First-principles data

| compound | space group | functional | result |
|---|---|---|---|
| Cd2PbSiAs4 | I-42m | PBEsol | volume per atom 26 Å^3/atom |
| monoclinic hafnium zirconium molybdenum nitride (HfZrMoN₂) | Cm, #8 | PBEsol+DMFT | largest paramagnetic-state d-shell local moment at long times 0.108 μB; instantaneous d-shell moment (maximum over sites) 1.725 μB; ratio of the quasiparticle effective mass to the band mass 1.074 |
| orthorhombic Sr₄IrGa₃ intermetallic | Pmm2, #25 | r2SCAN | elastic constant C11 90.1 GPa; elastic constant C12 18.7 GPa; elastic constant C13 21.5 GPa; elastic constant C22 59.2 GPa; elastic constant C23 29.1 GPa; elastic constant C33 48.7 GPa |
| hexagonal erbium manganese telluride (Er₆MnTe₂) | P6̄2m, #189 | r2SCAN | volume per atom 26 Å^3/atom |